| compound | space group | case | theory | remark | result |
|---|---|---|---|---|---|
| Au₂Ba₃Si₄ | No. 12 | - | r2SCAN meta-GGA | - | bulk modulus 60 GPa |
| Ba2AuAl4Ge3 | P-4m2 | - | r2SCAN meta-GGA | - | electrons per atom (filled shells, Ba 5p) 5.9; band centre from the Fermi level (filled shells, Ba 5p) -13.97 eV; electrons per atom (filled shells, Au 5d) 9.6; band centre from the Fermi level (filled shells, Au 5d) -5.26 eV; electrons per atom (filled shells, Al 3p) 2.1; band centre from the Fermi level (filled shells, Al 3p) -4.12 eV |
| SnEuSbO₆ | No. 149 | - | r2SCAN meta-GGA | - | rms displacement along one axis at 298 K (Eu) 0.072 Å; rms displacement along one axis at 298 K (Sn) 0.065 Å; rms displacement along one axis at 298 K (Sb) 0.062 Å; rms displacement along one axis at 298 K (O) 0.083 Å |
| NbBiBa₂O₆ | No. 148 | gap: HSE06, wavelength: 193, period: 100, width: 30, height: 150 | an index that was given by hand | with an index that was given by hand | wire grid's extinction ratio at 193 nm 28.4 dB; wire grid's transmittance at 193 nm 31 %; film's refractive index n at 193 nm 2.81; film's extinction coefficient k at 193 nm 2.49 |
| Pb₂Sn₂CGe₃ | No. 25 | - | DFT-LDA | - | bulk modulus 62 GPa |
| ordered Mg₀.₇₅Cd₀.₂₅O | No. 47 | at 300 K | r2SCAN meta-GGA | - | lattice thermal conductivity (a) 11 W/(m K); lattice thermal conductivity (b) 7.7 W/(m K); lattice thermal conductivity (c) 6.1 W/(m K) |
| hexagonal NbSe₂(0001)/tetragonal SnO₂(101) | - | - | r²SCAN+rVV10 | - | shortest distance across 2.88 Å; interface dipole -0.603 eV |
| CrLaTeO₆ | No. 163 | - | r²SCAN+U | - | calculated least direct gap 3.32 eV; calculated band gap with spin-orbit coupling 3.23 eV |
| PuTl₃F₇ | No. 8 | - | r²SCAN+U | - | other spins edge below the valence band top 0.31 eV; other spins edge above the conduction band bottom 0.93 eV |
| Mo₄O₅ | No. 141 | - | r2SCAN meta-GGA | - | largest atomic moment 0.20 μB; magnetisation 0.00 T; size of the spin polarisation at Fermi level 0.00 %; lead of parallel spins over the best other order -10 meV per magnetic atom |
| Mg₃SrSiN₄ | No. 88 | silicon vacancy (V_Si), in the growth that favours it most | r²SCAN with HSE06 band edges | - | formation energy with Fermi level at valence band top (charge +4) 1.71 eV; formation energy with Fermi level at valence band top (charge +3) 1.95 eV; formation energy with Fermi level at valence band top (charge +2) 3.07 eV; formation energy with Fermi level at valence band top (charge +1) 4.65 eV; formation energy with Fermi level at valence band top (charge -1) 8.09 eV; formation energy with Fermi level at valence band top (charge -2) 9.96 eV |
| GaZr₂ | No. 140 | - | r2SCAN meta-GGA | - | colour CIELAB (L*) 75; colour CIELAB (a*) 1; colour CIELAB (b*) -1; colour CIELAB (C*) 2 |
| Ga5NP3As | R3m | - | GGA-PBEsol | - | lowest optical phonon at the zone centre (negative if imaginary) 49.80 cm⁻¹ |
| BiSb₃ | No. 166 | - | r²SCAN+rVV10 | - | states at the Fermi level per eV per atom of its element (Bi 6s) 0.012; states at the Fermi level per eV per atom of its element (Bi 6p) 0.090; states at the Fermi level per eV per atom of its element (Sb 5s) 0.012; states at the Fermi level per eV per atom of its element (Sb 5p) 0.051 |
| L12 Rh₃Nb | - | - | r2SCAN meta-GGA | without LO-TO splitting | highest zone-center phonon frequency 219 cm⁻¹ |
| Bi₂Au₃La₃Sb₂ | No. 199 | temperature: 900, bands: hse06, carriers: holes, doping: 19 | perturbation theory (r²SCAN) | - | electronic permittivity, as AMSET was given it 25.8 |
| Bi5In2O12 | C2/m | - | r2SCAN meta-GGA | - | magnetisation 0.041 T; spin polarisation at Fermi level -56 % |
| Ba3SrGe2 | Ibam | - | HSE06 + SOC | - | undoped conductivity over relaxation time (a, 300 K) 0.013 ×10¹⁸ per Ω m s; undoped conductivity over relaxation time (a, 600 K) 0.39 ×10¹⁸ per Ω m s; undoped conductivity over relaxation time (a, 900 K) 1.6 ×10¹⁸ per Ω m s; undoped conductivity over relaxation time (b, 300 K) 0.0020 ×10¹⁸ per Ω m s; undoped conductivity over relaxation time (b, 600 K) 0.067 ×10¹⁸ per Ω m s; undoped conductivity over relaxation time (b, 900 K) 0.30 ×10¹⁸ per Ω m s |
| HfFeAcO₅ | No. 15 | - | r²SCAN+U | - | formation energy -3.19 eV per atom |
| Mg3Au2Ga | Immm | - | r2SCAN meta-GGA | - | absorption of a small sphere in water (400 to 700 nm) 13 μm²/μm³; absorption of a small sphere in water (700 to 1350 nm) 2.3 μm²/μm³ |
| CuC₄N₂H₄Cl₂ | No. 12 | - | PBEsol+D3(BJ) | - | net magnetic moment 0.08 μB per atom |
| Ba₂BN₂F | No. 62 | potassium replacing barium (K_Ba), site 4c at 0.18 0.25 0.51 | r²SCAN with HSE06 band edges | further charges may be stable | unpaired electrons (charge 0) 1; unpaired electrons (charge -1) 0.00 |
| BaSi2 | I41/amd | spin-orbit: if heavy | r²SCAN with the coupling to phonons | - | Sommerfeld coefficient γ in r2SCAN, with any correction for spin-orbit coupling 3.31 mJ/(mol K²) |
| Al₉Mg₂La | No. 166 | - | r2SCAN meta-GGA | - | permittivity at 633 nm (ε1) -23; permittivity at 633 nm (ε2) 29 |